First-principles data

amorphous Hf92Si8 oxide by r²SCAN+rVV10 (remark: a learned potential made the glass) → harmonic lattice specific heat C<sub>V</sub> at 500 K 0.333 J g⁻¹ K⁻¹, harmonic lattice specific heat C<sub>V</sub> at 600 K 0.345 J g⁻¹ K⁻¹
amorphous As44In18S38 by r²SCAN+rVV10 (remark: a learned potential made the glass) → harmonic lattice specific heat C<sub>V</sub> at 500 K 0.369 J g⁻¹ K⁻¹, harmonic lattice specific heat C<sub>V</sub> at 600 K 0.372 J g⁻¹ K⁻¹